First-principles data

KMgSb (space group P4/nmm, #129) by r²SCAN+rVV10 -> formation energy -0.74 eV per atom
SrCu2 (space group I41/amd, #141) by vdW-DF-C09 -> formation energy -0.01 eV per atom
silver telluride (space group P-3m1, #164) by r²SCAN+rVV10 -> formation energy -0.07 eV per atom [experimental value: Ag2Te (monoclinic, P21/c): formation enthalpy = -36 kJ/mol (298 K)]
La2Ga3Ge (space group Fmmm) by r²SCAN -> formation energy -0.85 eV per atom
copper(II) hexafluorotitanate (space group P-1, #2) by r²SCAN -> formation energy -2.98 eV per atom
Ta3GaN (space group Pm-3m) by r²SCAN -> formation energy -0.36 eV per atom
RbEr(SeO3)Cl2 (space group P21/c) by r²SCAN -> formation energy -2.25 eV per atom
Sc3Co2Si3 (space group Cmcm, #63) by r²SCAN -> formation energy -0.80 eV per atom
NaGeSb (space group P63mc, #186) by DFT-LDA -> formation energy -0.18 eV per atom
ordered Ti0.5Hf0.5B (space group Amm2, #38) by vdW-DF-cx -> formation energy -0.81 eV per atom
KInSiTe4 (space group I222, #23) by r²SCAN -> formation energy -0.56 eV per atom
CrRu2ZnHg (space group Pmmn, #59) by GGA-PBEsol -> formation energy 0.14 eV per atom
ordered In0.5Ga0.5As (space group I-42d, #122) by r²SCAN+rVV10 -> formation energy -0.39 eV per atom
Re4Os2Ir (space group Cmcm, #63) by r²SCANh -> formation energy -0.19 eV per atom
LuScNi2Al4 (space group Amm2, #38), (1+1) SL by SevenNet-l3i5 (machine-learned potential) -> formation energy -0.67 eV per atom
LiNiOF2 (space group P21/c, #14) by r²SCAN+U -> formation energy -2.09 eV per atom
K3H2F (space group Immm) by r²SCAN+D3(BJ) -> formation energy -1.20 eV per atom
FeSb3O7 (space group C2221, #20) by r²SCAN -> formation energy -1.28 eV per atom
HfV6Sn6 (space group P6/mmm, #191) by optB88-vdW (remark: doubtful: it includes the strain energy of another functional's geometry) -> formation energy 0.02 eV per atom
Cs7Cu6F19 (space group P21/c, #14) by r²SCAN -> formation energy -2.39 eV per atom
Sr3MgRu2O9 (space group P21/c, #14) by r²SCAN -> formation energy -2.34 eV per atom
LaMgPdAg (space group R3m, #160) by r²SCAN -> formation energy -0.52 eV per atom
Sc2CuInO5 (space group P3m1) by MS1 -> formation energy -2.30 eV per atom
LaTeF (space group P4/nmm, #129) by vdW-DF3-opt1 (remark: doubtful: it includes the strain energy of another functional's geometry) -> formation energy -2.85 eV per atom